DFT results

KBa<sub>4</sub>(BO<sub>3</sub>)<sub>3</sub> [Ama2, orthorhombic] was studied in DFT-r2SCAN, where its 2p orbital population per O atom (occupied states) equals 5.2 and its occupied O 2p band center relative to the valence band maximum equals -2.20 eV. AuAlS<sub>2</sub> [C2, monoclinic] was studied in DFT-r2SCAN, where its 5d orbital population per Au atom (occupied states) equals 9.6, its occupied Au 5d band center relative to the valence band maximum equals -3.36 eV, its 3p orbital population per Al atom (occupied states) equals 1.6, its 3p orbital population per S atom (occupied states) equals 4.7 and its occupied S 3p band center relative to the valence band maximum equals -3.34 eV. Within DFT-r2SCAN, Zr5Si [Cmmm] is found to have a 4d orbital population per Zr atom (occupied states) of 3.1, a centroid of the occupied Zr 4d PDOS (E<sub>F</sub> = 0) of -1.46 eV, a 3p orbital population per Si atom (occupied states) of 3.0 and a centroid of the occupied Si 3p PDOS (E<sub>F</sub> = 0) of -3.09 eV. Within r2SCAN+U, CaBiMnO5 [P21/c] is found to have a 6s orbital population per Bi atom (occupied states) of 1.7, an occupied Bi 6s band center relative to the valence band maximum of -8.68 eV, a 6p orbital population per Bi atom (occupied states) of 1.3, an occupied Bi 6p band center relative to the valence band maximum of -3.94 eV, a 3d orbital population per Mn atom (occupied states) of 4.8 and an occupied Mn 3d band center relative to the valence band maximum of -4.60 eV. Within r2SCAN+rVV10, C<sub>22</sub>H<sub>19</sub>CuN<sub>3</sub>O<sub>5</sub>S [P1, triclinic] is found to have a 2p orbital population per N atom (occupied states) of 3.6, an occupied N 2p band center relative to the valence band maximum of -4.74 eV, a 1s orbital population per H atom (occupied states) of 0.7, an occupied H 1s band center relative to the valence band maximum of -6.00 eV, a 3d orbital population per Cu atom (occupied states) of 9.3 and an occupied Cu 3d band center relative to the valence band maximum of -2.35 eV. Within DFT-r2SCAN, V<sub>3</sub>W<sub>4</sub>Mo [P4/mmm, tetragonal] is found to have a 3d orbital population per V atom (occupied states) of 3.9, a centroid of the occupied V 3d PDOS (E<sub>F</sub> = 0) of -1.67 eV, a 5d orbital population per W atom (occupied states) of 5.0, a centroid of the occupied W 5d PDOS (E<sub>F</sub> = 0) of -2.36 eV, a 4d orbital population per Mo atom (occupied states) of 5.3 and a centroid of the occupied Mo 4d PDOS (E<sub>F</sub> = 0) of -2.80 eV. Ca<sub>3</sub>PtIn<sub>3</sub>Sn<sub>2</sub> [P-62m, hexagonal] was studied in DFT-r2SCAN, where its 5s orbital population per Sn atom (occupied states) equals 1.5, its centroid of the occupied Sn 5s PDOS (E<sub>F</sub> = 0) equals -7.26 eV, its 5p orbital population per Sn atom (occupied states) equals 3.5 and its centroid of the occupied Sn 5p PDOS (E<sub>F</sub> = 0) equals -1.94 eV. Within DFT-r2SCAN, Cs2GeP4O13 [P-1] is found to have a 3p orbital population per P atom (occupied states) of 1.1, an occupied P 3p band center relative to the valence band maximum of -5.54 eV, a 2p orbital population per O atom (occupied states) of 5.0 and an occupied O 2p band center relative to the valence band maximum of -2.85 eV. Within r2SCAN+rVV10, CaMgTe2 [R-3m] is found to have a 5s orbital population per Te atom (occupied states) of 1.9, an occupied Te 5s band center relative to the valence band maximum of -10.37 eV, a 5p orbital population per Te atom (occupied states) of 5.4 and an occupied Te 5p band center relative to the valence band maximum of -1.92 eV. Within DFT-r2SCAN, Sr<sub>3</sub>RhGe<sub>3</sub> [Cmcm, orthorhombic] is found to have a 4d orbital population per Rh atom (occupied states) of 8.5, a centroid of the occupied Rh 4d PDOS (E<sub>F</sub> = 0) of -2.03 eV, a 4s orbital population per Ge atom (occupied states) of 1.6, a centroid of the occupied Ge 4s PDOS (E<sub>F</sub> = 0) of -8.17 eV, a 4p orbital population per Ge atom (occupied states) of 3.4 and a centroid of the occupied Ge 4p PDOS (E<sub>F</sub> = 0) of -2.04 eV. C6H16Cl2N2O3 [P21] was studied in r2SCAN+rVV10, where its 2p orbital population per N atom (occupied states) equals 3.7, its occupied N 2p band center relative to the valence band maximum equals -7.01 eV, its 3p orbital population per Cl atom (occupied states) equals 5.7 and its occupied Cl 3p band center relative to the valence band maximum equals -0.63 eV. Within DFT-r2SCAN, Ba<sub>2</sub>Ag<sub>3</sub>Zn<sub>4</sub>Ga [P-4m2, tetragonal] is found to have a 4s orbital population per Ga atom (occupied states) of 1.7, a centroid of the occupied Ga 4s PDOS (E<sub>F</sub> = 0) of -5.90 eV, a 4p orbital population per Ga atom (occupied states) of 3.2 and a centroid of the occupied Ga 4p PDOS (E<sub>F</sub> = 0) of -2.21 eV. Within DFT-r2SCAN, La2FeAuN [P4/mmm] is found to have a 5d orbital population per Au atom (occupied states) of 9.5, a centroid of the occupied Au 5d PDOS (E<sub>F</sub> = 0) of -4.90 eV, a 2p orbital population per N atom (occupied states) of 4.1 and a centroid of the occupied N 2p PDOS (E<sub>F</sub> = 0) of -4.27 eV. HfMoMn [Imma, orthorhombic] was studied in DFT-r2SCAN, where its 5d orbital population per Hf atom (occupied states) equals 3.0, its centroid of the occupied Hf 5d PDOS (E<sub>F</sub> = 0) equals -1.93 eV, its 4d orbital population per Mo atom (occupied states) equals 5.4, its centroid of the occupied Mo 4d PDOS (E<sub>F</sub> = 0) equals -2.42 eV, its 3d orbital population per Mn atom (occupied states) equals 5.7 and its centroid of the occupied Mn 3d PDOS (E<sub>F</sub> = 0) equals -2.23 eV. Sc<sub>2</sub>Ru<sub>3</sub>Ga [R-3m, rhombohedral] was studied in DFT-r2SCAN, where its 4p orbital population per Ga atom (occupied states) equals 2.4 and its centroid of the occupied Ga 4p PDOS (E<sub>F</sub> = 0) equals -3.40 eV. Within DFT-r2SCAN, K<sub>2</sub>ClF<sub>6</sub> [C2/m, monoclinic] is found to have a 3p orbital population per K atom (occupied states) of 6.0, an occupied K 3p band center relative to the valence band maximum of -10.20 eV, a 3p orbital population per Cl atom (occupied states) of 3.1, an occupied Cl 3p band center relative to the valence band maximum of -6.25 eV, a 2p orbital population per F atom (occupied states) of 5.5 and an occupied F 2p band center relative to the valence band maximum of -2.44 eV. RbPaPuO<sub>6</sub> [Imma, orthorhombic] was studied in DFT-r2SCAN, where its 4p orbital population per Rb atom (occupied states) equals 6.0, its occupied Rb 4p band center relative to the valence band maximum equals -10.63 eV, its 6d orbital population per Pa atom (occupied states) equals 1.5, its occupied Pa 6d band center relative to the valence band maximum equals -3.86 eV, its 5f orbital population per Pa atom (occupied states) equals 1.5 and its occupied Pa 5f band center relative to the valence band maximum equals -2.62 eV. Zr<sub>3</sub>Ru [Cmcm, orthorhombic] was studied in DFT-r2SCAN, where its 4d orbital population per Zr atom (occupied states) equals 3.0, its centroid of the occupied Zr 4d PDOS (E<sub>F</sub> = 0) equals -1.67 eV, its 4d orbital population per Ru atom (occupied states) equals 7.4 and its centroid of the occupied Ru 4d PDOS (E<sub>F</sub> = 0) equals -2.65 eV. Within DFT-r2SCAN, LaZrRh [P4/nmm, tetragonal] is found to have a 4d orbital population per Rh atom (occupied states) of 8.3 and a centroid of the occupied Rh 4d PDOS (E<sub>F</sub> = 0) of -2.94 eV. Within DFT-r2SCAN, Ag<sub>6</sub>AuZn<sub>2</sub> [C2/m, monoclinic] is found to have a 4d orbital population per Ag atom (occupied states) of 9.9, a centroid of the occupied Ag 4d PDOS (E<sub>F</sub> = 0) of -4.92 eV, a 5d orbital population per Au atom (occupied states) of 9.8, a centroid of the occupied Au 5d PDOS (E<sub>F</sub> = 0) of -4.84 eV, a 3d orbital population per Zn atom (occupied states) of 10 and a centroid of the occupied Zn 3d PDOS (E<sub>F</sub> = 0) of -7.76 eV. Na<sub>4</sub>Sb<sub>3</sub>AsSe<sub>8</sub> [R-3m, rhombohedral] was studied in r2SCAN+rVV10, where its 5s orbital population per Sb atom (occupied states) equals 2.0, its occupied Sb 5s band center relative to the valence band maximum equals -8.02 eV, its 5p orbital population per Sb atom (occupied states) equals 2.4, its 4s orbital population per As atom (occupied states) equals 2.0, its occupied As 4s band center relative to the valence band maximum equals -10.23 eV and its 4p orbital population per As atom (occupied states) equals 2.6. Within r2SCAN+rVV10, Au<sub>3</sub>Bi<sub>2</sub>Sb<sub>2</sub> [C2/m, monoclinic] is found to have a 5d orbital population per Au atom (occupied states) of 9.6, a centroid of the occupied Au 5d PDOS (E<sub>F</sub> = 0) of -5.13 eV, a 6s orbital population per Bi atom (occupied states) of 1.9, a centroid of the occupied Bi 6s PDOS (E<sub>F</sub> = 0) of -11.11 eV, a 6p orbital population per Bi atom (occupied states) of 3.2 and a centroid of the occupied Bi 6p PDOS (E<sub>F</sub> = 0) of -3.19 eV. V<sub>7</sub>Sb<sub>3</sub>O<sub>24</sub> [P1, triclinic] was studied in r2SCAN+U, where its 3d orbital population per V atom (occupied states) equals 2.9, its occupied V 3d band center relative to the valence band maximum equals -4.63 eV, its 5s orbital population per Sb atom (occupied states) equals 0.6, its occupied Sb 5s band center relative to the valence band maximum equals -9.67 eV, its 5p orbital population per Sb atom (occupied states) equals 1.0 and its occupied Sb 5p band center relative to the valence band maximum equals -6.64 eV. Within DFT-r2SCAN, ScNiC [P4<sub>2</sub>/mmc, tetragonal] is found to have a 3d orbital population per Sc atom (occupied states) of 1.8, a centroid of the occupied Sc 3d PDOS (E<sub>F</sub> = 0) of -2.72 eV, a 3d orbital population per Ni atom (occupied states) of 8.6, a centroid of the occupied Ni 3d PDOS (E<sub>F</sub> = 0) of -2.49 eV, a 2p orbital population per C atom (occupied states) of 3.6 and a centroid of the occupied C 2p PDOS (E<sub>F</sub> = 0) of -3.75 eV. LaNbN2 [Pnma] was studied in DFT-r2SCAN, where its 2p orbital population per N atom (occupied states) equals 3.9 and its centroid of the occupied N 2p PDOS (E<sub>F</sub> = 0) equals -4.29 eV. Tl<sub>3</sub>Pu<sub>2</sub>TiSe<sub>6</sub> [C2/m, monoclinic] was studied in r2SCAN+rVV10, where its 6s orbital population per Tl atom (occupied states) equals 1.9, its occupied Tl 6s band center relative to the valence band maximum equals -5.19 eV, its 6p orbital population per Tl atom (occupied states) equals 0.9, its 6d orbital population per Pu atom (occupied states) equals 2.0, its 5f orbital population per Pu atom (occupied states) equals 5.4 and its occupied Pu 5f band center relative to the valence band maximum equals -0.84 eV. Within DFT-r2SCAN, Mg<sub>3</sub>In<sub>2</sub> [R-3m, rhombohedral] is found to have a 5s orbital population per In atom (occupied states) of 1.5, a centroid of the occupied In 5s PDOS (E<sub>F</sub> = 0) of -5.11 eV, a 5p orbital population per In atom (occupied states) of 2.7 and a centroid of the occupied In 5p PDOS (E<sub>F</sub> = 0) of -2.95 eV. Within DFT-r2SCAN, MgHfSb [P4/nmm, tetragonal] is found to have a 5d orbital population per Hf atom (occupied states) of 3.4, a centroid of the occupied Hf 5d PDOS (E<sub>F</sub> = 0) of -1.67 eV, a 5s orbital population per Sb atom (occupied states) of 1.6, a centroid of the occupied Sb 5s PDOS (E<sub>F</sub> = 0) of -9.80 eV, a 5p orbital population per Sb atom (occupied states) of 4.2 and a centroid of the occupied Sb 5p PDOS (E<sub>F</sub> = 0) of -3.10 eV. Within DFT-r2SCAN, La<sub>2</sub>Ag<sub>4</sub>InGa<sub>3</sub> [P-4m2, tetragonal] is found to have a 5s orbital population per In atom (occupied states) of 1.2, a centroid of the occupied In 5s PDOS (E<sub>F</sub> = 0) of -5.67 eV, a 5p orbital population per In atom (occupied states) of 2.2, a centroid of the occupied In 5p PDOS (E<sub>F</sub> = 0) of -2.70 eV, a 4s orbital population per Ga atom (occupied states) of 1.3 and a centroid of the occupied Ga 4s PDOS (E<sub>F</sub> = 0) of -6.29 eV. Within DFT-r2SCAN, La<sub>2</sub>ZnSi<sub>3</sub> [P-6m2, hexagonal] is found to have a 5d orbital population per La atom (occupied states) of 2.4, a centroid of the occupied La 5d PDOS (E<sub>F</sub> = 0) of -2.31 eV, a 4f orbital population per La atom (occupied states) of 0.2, a centroid of the occupied La 4f PDOS (E<sub>F</sub> = 0) of -1.83 eV, a 3d orbital population per Zn atom (occupied states) of 9.9 and a centroid of the occupied Zn 3d PDOS (E<sub>F</sub> = 0) of -7.70 eV. Within DFT-r2SCAN, Ti<sub>5</sub>PtSb<sub>2</sub> [I4/mcm, tetragonal] is found to have a 3d orbital population per Ti atom (occupied states) of 3.0, a centroid of the occupied Ti 3d PDOS (E<sub>F</sub> = 0) of -1.56 eV, a 5d orbital population per Pt atom (occupied states) of 8.8, a centroid of the occupied Pt 5d PDOS (E<sub>F</sub> = 0) of -4.20 eV, a 5s orbital population per Sb atom (occupied states) of 1.5 and a centroid of the occupied Sb 5s PDOS (E<sub>F</sub> = 0) of -10.49 eV. Within r2SCAN+rVV10, C<sub>7</sub>H<sub>3</sub>N<sub>3</sub>O<sub>4</sub> [Pbcn, orthorhombic] is found to have a 2p orbital population per C atom (occupied states) of 2.6, an occupied C 2p band center relative to the valence band maximum of -4.63 eV, a 1s orbital population per H atom (occupied states) of 0.7, an occupied H 1s band center relative to the valence band maximum of -5.32 eV, a 2p orbital population per O atom (occupied states) of 4.3 and an occupied O 2p band center relative to the valence band maximum of -3.24 eV.